Computed values

Crystal	Space group	System	Functional	Remark	Result
Li4Ag2PoTe2	P-3m1, No. 164	-	r2SCAN+D4	without spin-orbit coupling	calculated energy band gap 0.2 eV
BaSc4In5	P4/mmm, No. 123	-	r2SCAN meta-GGA	-	mean atomic volume 25 Å³ per atom
trigonal PtSe2(0001) on top of trigonal SnS2(0001)	-	-	r2SCAN+rVV10	this method failed a lab check: work of separation	interface separation energy 0.31 J/m^2
CaNi2Pd	R-3m, No. 166	-	r2SCAN meta-GGA	-	worst-axis ρ0λ 21.9 ×10⁻¹⁶ Ω m²; transport spin polarization Pt 26 %
LiBeP	P4/nmm	-	r2SCAN meta-GGA	-	single-axis rms displacement u_rms (Li, 0 K) 0.097 angstrom; single-axis rms displacement u_rms (Be, 0 K) 0.069 angstrom; single-axis rms displacement u_rms (P, 0 K) 0.049 angstrom
L1₁-ordered PtCu	-	-	vdW-DF-cx	-	density of states within about 0.2 eV of the Fermi energy 0.412 states/eV per atom; Fermi-surface average of vF 7.678 10⁵ m/s; polarization-averaged intraband plasma energy 7.074 eV; ωp (basal plane) 7.909 eV; intraband plasma energy for polarisation parallel to the c axis 5.005 eV; (ρλ)_avg over directions 8.218 10⁻¹⁶ Ω m²
Mg3ZnTe4	P-43m, No. 215	+4.5% (111) biaxial strain, out-of-plane dimension fixed	r2SCAN meta-GGA	-	lowest zone-centre optic mode frequency (negative when imaginary) 64.38 cm^-1; mean electronic dielectric constant ε∞ 5.594; orientationally averaged refractive index in the long-wavelength limit 2.365
SrMg2(AsO4)2	P-1, No. 2	-	r2SCAN meta-GGA	-	bulk modulus K 67 GPa